Simulation summary

With r2SCAN + spin-orbit coupling, we obtain for Al3Ru4Cr [P4/mmm] a magnetic anisotropy constant of 1.12 MJ/m³ and a magnetic anisotropy energy of 0.74 meV per magnetic atom.

With PBEsol, we obtain for TiCu2Al [Fm-3m] (on the lattice of TiIr2Al) a density of states within about 0.2 eV of the Fermi level of 0.451 states/eV per atom and a mean Fermi velocity of 4.737 10⁵ m/s.

With r²SCAN, we obtain for Cu2MgSiSSe3 [P1] (P1 order with 50% unlike pairs) a calculated band gap of 1.23 eV.

With r²SCAN, we obtain for Pt2V5Ti [P-4m2] a nearest neighbours (V–V) of 2.40 Å, a nearest neighbours (Ti–V) of 2.42 Å and a nearest neighbours (Ti–Pt) of 2.69 Å.